Calculated properties

At the r²SCAN+rVV10 level, Nb3Pt(100) [Pm-3n] deposited on Y3TaO7(010) [C2221] shows a shortest nearest-neighbour distance across the interface of 2.00 Å and an interfacial dipole shift of 0.71 eV.

According to r²SCAN, BaBiVO5 (No. 2) has an electron–LO-phonon coupling constant αe of 5.52, a Fröhlich coupling constant α for holes of 5.25, a binding energy of the hole polaron of 271 meV and an average longitudinal optical (LO) phonon energy of 48 meV.

At the r²SCAN shifted to the HSE06 gap + SOC level, Tl3Bi(PO4)2 (No. 164) shows a refractive index in the long-wavelength limit of 2.04, an optical permittivity ε_opt of 4.17, a n at 589 nm of 2.11, a Δn (long-wavelength limit) of 0.013, a birefringence Δn at 589 nm of 0.016 and an Abbe number (νd) of 21.

According to HSE06 + SOC, Ba2ZnHfS5 (No. 36) has an intrinsic Saa(900 K) of -902 μV/K, an intrinsic Sbb(900 K) of 462 μV/K and a thermoelectric power of the undoped crystal parallel to the c axis at 900 K of -572 μV/K.

According to HSE06, an Y self-interstitial (Y_i) in Y6MoO12 (No. 148) (remark: further charges may be stable) has a FWHM at 300 K of the luminescence from hole capture by a centre of charge +2 of 0.68 eV.

According to PBEsol+DMFT, BaTiRuO6 (P-31c) has a largest persistent d-electron local moment in the paramagnet of 1.461 μB and a maximum instantaneous local moment of a d shell of 2.110 μB.

At the r²SCAN level, a chemically disordered alloy of CrxZr1−xB2 (x = 0.25) (No. 191) shows a heat of mixing of 77.2 meV/atom, a regular-solution interaction parameter of 1.236 eV per shared site, a mass per unit volume of 5.81 g/cm3 and a relative volume of mixing ΔV_mix/V_Vegard of 1.9 %.

According to r²SCAN, Na2AuAs (Cmcm) has a net magnetization of 0.00 μB per atom.

At the r²SCAN level, Pd6SnSbTe (I4mm) shows a Te 5p projected DOS at the Fermi level (states/eV per Te atom) of 0.46.

At the r²SCAN level, Sc6Ru5Ga (No. 71) shows an imaginary part of the interband dielectric function at 0.5 eV of 96, an imaginary part of the interband dielectric function at 0.75 eV of 71, an imaginary part of the interband dielectric function at 1 eV of 37, an imaginary part of the interband dielectric function at 1.25 eV of 21, an imaginary part of the interband dielectric function at 1.5 eV of 16 and an imaginary part of the interband dielectric function at 2 eV of 14.

At the r²SCAN level, CaMnOS (Cmc21) shows a spacing between the uppermost valence band and the next one of like spin of 0.00 eV.

At the r²SCAN shifted to the HSE06 gap level, BaTeO4 (Pbcn) shows a refractive index in the long-wavelength limit of 1.77, an optical permittivity ε_opt of 3.15, a n at 589 nm of 1.80, a Δn (long-wavelength limit) of 0.026, a birefringence Δn at 589 nm of 0.029 and an Abbe number (νd) of 41.

At the r²SCAN level, a Sb atom occupying a Ge lattice site (SbGe) in GeSi4 (No. 88) (sublattice concentration 1/8) shows a substitution energy E_sub of 1.06 eV.

At the r²SCAN level, Zr6NiIr5 (No. 71) shows a bandwidth of hyperbolic dispersion of 0.00 eV and a mean imaginary part of the interband dielectric function from 800 to 2500 nm of 46.

According to r²SCAN, Sr2Pd4In3Ge (P-4m2) has a mass per unit volume of 7.46 g/cm3.

At the r²SCAN level, MgCdTe2 (No. 115) (biaxially strained by -1.2% in the (001) plane) shows a calculated direct gap Eg,dir of 2.005 eV.